Crystal  Space group  Case  Functional  Remark  Result
BaHfAsPO8  Cm  -  HSE06  doubtful  m_e* 0.64 m0
AuIr3Sb4Sr2  P-4m2, tetragonal  -  r2SCAN  -  worst-axis ρ_0λ 50.8 ×10⁻¹⁶ Ω m²
Y4CuS2  Cmcm  -  r2SCAN  metallic, and in good metals electrons carry most of the heat  K/G 1.78; longitudinal elastic wave velocity (v_l) 5.24 km/s; transverse speed of sound 2.97 km/s; Debye velocity 3.30 km/s; Debye characteristic temperature 342 K; amorphous limit of the lattice thermal conductivity 0.75 W/m-K
KNbS6  Cc, monoclinic  -  HSE06  -  calculated min. direct gap 2.66 eV; calculated band-gap energy (incl. SOC) 2.60 eV
BaGe3Ni  I4mm, tetragonal  -  r2SCAN  -  principal component of the electric field gradient at the barium site 2.09 ×10²¹ V/m²; EFG asymmetry parameter η at the Ba site 0.00; absolute value of eQV_zz/h at the barium nucleus 11.9 MHz; highest NQR transition frequency for Ba 5.95 MHz; principal component of the electric field gradient at the nickel site -2.00 ×10²¹ V/m²; EFG asymmetry parameter η at the Ni site 0.00
CCl2N2Sr2  C2/m, monoclinic  p-type transport  HSE06 with spin–orbit coupling  -  absolute Seebeck coefficient S(T = 600 K) at doping level N = 1e+18 cm⁻³ 825 μV K⁻¹; absolute Seebeck coefficient S(T = 600 K) at doping level N = 1e+19 cm⁻³ 627 μV K⁻¹; absolute Seebeck coefficient S(T = 600 K) at doping level N = 1e+20 cm⁻³ 429 μV K⁻¹; absolute Seebeck coefficient S(T = 600 K) at doping level N = 1e+21 cm⁻³ 235 μV K⁻¹
Sr3InAlSn2  Imm2  -  r2SCAN  -  colour parameter L* 74; a* (CIELAB colour) -2; CIE b* -3; CIE 1976 a,b chroma 3
CrKP2S2Se5  C2, monoclinic  -  r2SCAN+rVV10  -  effective mass of holes in the [101] direction 0.70 m0; hole effective mass along the b axis 20 m0; hole mass along an axis tilted 17° from [10−1] 48 m0
LiZrRuP  F-43m  -  PBEsol  -  lowest zone-center optical phonon frequency (negative if imaginary) 214.8 cm⁻¹; average electronic part of the relative permittivity 18.24; directionally averaged long-wavelength refractive index 4.271; Δn (n_e − n_o) 0.000
BaH3NaPt  P6_3/mmc, hexagonal  -  HSE06  -  calculated E_gap 1.82 eV
cadmium silicon phosphide chalcopyrite  -  indium-on-cadmium substitution  r2SCAN with HSE06 band edges  -  trap level E_t − E_v (+/0) 1.98 eV; trap depth E_c − E_t (+/0) 0.03 eV
MnNb3Se6  P6_322, hexagonal  pair of Mn_Nb and Nb_Mn antisite defects, charge: 0  r2SCAN  -  total energy change on exchanging the positions of two nearby atoms 1.87 eV
MgZnO (12.5% Mg)/Mg0.125Cd0.125Zn0.75O heterojunction, (0001) orientation, at the in-plane lattice constant of ZnO  -  -  HSE06 with spin–orbit coupling  this method failed a lab check: barrier for holes  ΔE_v (first layer relative to the second layer) -0.032 eV
CaIrMg4  Pmma, orthorhombic  -  r2SCAN  -  ε″ (interband, 0.5 eV) 99; ε″ (interband, 0.75 eV) 55; ε″ (interband, 1 eV) 37; ε″ (interband, 1.25 eV) 28; ε″ (interband, 1.5 eV) 19; ε″ (interband, 2 eV) 10
GeKSe3  P-1, triclinic  -  r2SCAN+rVV10  -  centre of gravity of the occupied Se 4p states with respect to the top of the valence band -2.14 eV
As4Be2SiSn  I-4, tetragonal  silicon-on-tin antisite defect, defect formation energy minimized over growth conditions  r2SCAN with HSE06 band edges  -  formation energy E_f of the defect with charge 0 for a Fermi level at the top of the valence band 0.03 eV
In3Sn2GeTe6  C2/m  -  r2SCAN+rVV10  -  Te 5s partial density of states at the Fermi level per eV per Te atom 0.019; Te 5p partial density of states at the Fermi level per eV per Te atom 0.32
AlCa3P3  Pnma, orthorhombic  phosphorus vacancy defect, 4c lattice site at (0.24, 0.25, 0.63) in reduced coordinates  DD-RSH-CAM  further charges may be stable  trap level E_t − E_v (3+/2+) 0.37 eV; trap depth E_c − E_t (3+/2+) 1.36 eV; trap level E_t − E_v (2+/+) 0.59 eV; trap depth E_c − E_t (2+/+) 1.15 eV; trap level E_t − E_v (+/0) 1.71 eV; trap depth E_c − E_t (+/0) 0.02 eV
BaO17Si5Y4  P2_1/m, monoclinic  -  r2SCAN  -  average Bader volume of Ba 25.2 Å^3; average Bader volume of Y 12.8 Å^3; average Bader volume of Si 2.8 Å^3; average Bader volume of O 16.0 Å^3
glauberite (sodium calcium sulfate)  -  -  r2SCAN  -  c_v at 298 K 0.797 J/(g K)
RhGe2  C2/m  -  r2SCAN  -  plasma frequency ω_p 3.76 eV; Fermi-surface rms average of v_F 5.72 ×10⁵ m/s; product of resistivity and mean free path 20.8 ×10⁻¹⁶ Ω m²; lowest free-carrier plasma energy 2.73 eV; largest intraband plasma frequency 5.14 eV; ρ × λ (best axis) 11.7 ×10⁻¹⁶ Ω m²
Al3Cu  Pm-3n, cubic  -  SevenNet-0 (machine-learned potential)  -  volume per atom 15.7 A^3/atom
Fr3PaS4  Cmmm, orthorhombic  -  r2SCAN+rVV10  -  volume per atom 36.5 A^3/atom
I4K  P1, triclinic  -  r2SCAN+rVV10  -  principal component of the electric field gradient at the potassium site 0.49 ×10²¹ V/m²; EFG asymmetry parameter η at the K site 0.36; absolute value of eQV_zz/h at the potassium nucleus 0.712 MHz; highest NQR transition frequency for K 0.363 MHz
Ga5Pd4Y2  Fmmm, orthorhombic  -  r2SCAN  -  worst-axis ρ_0λ 24.9 ×10⁻¹⁶ Ω m²
SrAg2SiSe3S  P1  -  r2SCAN+rVV10  -  elastic tensor component C45 3.1 GPa; elastic tensor component C46 -1.2 GPa; elastic tensor component C56 0.6 GPa
C13H14FIN2  P-1, triclinic  -  r2SCAN+rVV10  -  ∂E_g/∂p -81.5 meV/GPa; calculated dE_g/d ln V 0.86 eV; calculated rate of change of the minimum vertical gap with the natural logarithm of volume 0.78 eV; bulk modulus 10.6 GPa
Nb3Mo2Rh  Cmmm  -  r2SCAN  -  4d-projected electron count per Nb site in the occupied bands 4.1; mean energy of the filled niobium 4d states measured from the Fermi level -2.63 eV; 4d-projected electron count per Mo site in the occupied bands 5.3; mean energy of the filled molybdenum 4d states measured from the Fermi level -2.29 eV; 4d-projected electron count per Rh site in the occupied bands 8.2; mean energy of the filled rhodium 4d states measured from the Fermi level -3.41 eV
Hf2Zn6Zr  P6/mmm, hexagonal  -  r2SCAN  -  colour parameter L* 74; a* (CIELAB colour) 1; CIE b* 4; CIE 1976 a,b chroma 5
Cu2S2SeSn  Cmc2_1, orthorhombic  electrons in the conduction band  r2SCAN with spin–orbit coupling  The undoped crystal's own electrons and holes change the coefficient by 10 μV/K or more up to 10¹⁸ per cm³ at 300 K, up to 10¹⁹ at 600 K and up to 10²⁰ at 900 K, and the second set's often at heavier doping and lower temperature too. Those values hang on the gap, and on giving electrons and holes the same relaxation time. r2SCAN usually makes a gap too narrow. HSE06 gives these bands a gap of 0.60 eV  peak τ-scaled power factor σS²/τ at 300 K 11 ×10¹⁰ W/(m K² s); peak τ-scaled power factor σS²/τ at 600 K 26 ×10¹⁰ W/(m K² s); peak τ-scaled power factor σS²/τ at 900 K 33 ×10¹⁰ W/(m K² s)
GeSn  P-1, triclinic  neutral tin vacancy defect (site 2 of 3), cell size N_atoms = 24  r2SCAN  -  density of states N(E) averaged over approximately E_F ± 0.4 eV 0.115 states/eV per atom
magnesium replacing gallium at the HfN(111)-on-GaN(0001) interface  -  sheet concentration of 2.85×10¹⁴ atoms/cm²  r2SCAN  another sort of site lies lower; the cell has a built-in field; a lone dopant may differ; an idealized interface; this method failed its lab check on Si and Ge  Φ_Bn 1.58 eV; hole Schottky barrier height 0.77 eV